Calculated properties

Formula, Method, Remark, Result
MoS2 on In2Se3-tet, r2SCAN+rVV10 with HSE06 band edges, -, CBM of MoS2 relative to In2Se3-tet -0.177 eV
ZnPS3 on GaSe, r2SCAN+rVV10 with HSE06 band edges, -, CBM of ZnPS3 relative to GaSe 0.0667 eV
PtS2 on PtSSe, r2SCAN+rVV10 with HSE06 band edges, -, CBM of PtS2 relative to PtSSe -0.290 eV
vertical SnO/ZrNCl heterostructure of monolayers, r2SCAN+rVV10 with HSE06 band edges, -, CBM of SnO relative to ZrNCl 2.38 eV
MoTeS on WTeSe, r2SCAN+rVV10 with HSE06 band edges, -, CBM of MoTeS relative to WTeSe -0.773 eV
ZrSSe on PtSeS, r2SCAN+rVV10 with HSE06 band edges, -, CBM of ZrSSe relative to PtSeS -0.347 eV
vertical HfSe2/MoSe2 heterostructure of monolayers, r2SCAN+rVV10 with HSE06 band edges, -, CBM of HfSe2 relative to MoSe2 -0.906 eV
vertical Mo0.5W0.5S2/MoSe2 heterostructure of monolayers, r2SCAN+rVV10 with HSE06 band edges, -, CBM of Mo0.5W0.5S2 relative to MoSe2 -0.217 eV
vertical SrFI/Mo0.5W0.5S2 heterostructure of monolayers, r2SCAN+rVV10 with HSE06 band edges, -, CBM of SrFI relative to Mo0.5W0.5S2 2.21 eV
vertical Mo0.25W0.75Te2/HfSSe heterostructure of monolayers, r2SCAN+rVV10 with HSE06 band edges, "unreliable, as it has next to no gap", CBM of Mo0.25W0.75Te2 relative to HfSSe 1.083 eV
vertical PtS2/MoO3 heterostructure of monolayers, r2SCAN+rVV10 with HSE06 band edges, "unreliable, as it has next to no gap", CBM of PtS2 relative to MoO3 2.162 eV
vertical MgAl2S4/WS2 heterostructure of monolayers, r2SCAN+rVV10 with HSE06 band edges, -, CBM of MgAl2S4 relative to WS2 0.864 eV
HfNBr on SnS, r2SCAN+rVV10 with HSE06 band edges, -, CBM of HfNBr relative to SnS -1.11 eV
vertical HfS2/SnSb2Te4 heterostructure of monolayers, r2SCAN+rVV10 with HSE06 band edges, "unreliable, as it has next to no gap", CBM of HfS2 relative to SnSb2Te4 -0.255 eV
vertical BiOCl/SnS heterostructure of monolayers, r2SCAN+rVV10 with HSE06 band edges, -, CBM of BiOCl relative to SnS -1.69 eV
vertical LaOI/SnS heterostructure of monolayers, r2SCAN+rVV10 with HSE06 band edges, -, CBM of LaOI relative to SnS 0.413 eV
ZrSeS on Mo0.75W0.25Te2, r2SCAN+rVV10 with HSE06 band edges, "unreliable, as it has next to no gap", CBM of ZrSeS relative to Mo0.75W0.25Te2 -1.07 eV
MoTe2 on WSe2, r2SCAN+rVV10 with HSE06 band edges, -, CBM of MoTe2 relative to WSe2 -0.228 eV
PbO on GaSe, r2SCAN+rVV10 with HSE06 band edges, -, CBM of PbO relative to GaSe 1.52 eV
vertical MoSTe/PbI2 heterostructure of monolayers, r2SCAN+rVV10 with HSE06 band edges, -, CBM of MoSTe relative to PbI2 0.986 eV
vertical HfSeS/ZrSe2 heterostructure of monolayers, r2SCAN+rVV10 with HSE06 band edges, -, CBM of HfSeS relative to ZrSe2 0.180 eV
vertical MgI2/WSe2 heterostructure of monolayers, r2SCAN+rVV10 with HSE06 band edges, -, CBM of MgI2 relative to WSe2 0.993 eV
MgI2 on WTe2, r2SCAN+rVV10 with HSE06 band edges, -, CBM of MgI2 relative to WTe2 1.04 eV
PdS2 on MoSeS, r2SCAN+rVV10 with HSE06 band edges, -, CBM of PdS2 relative to MoSeS 0.333 eV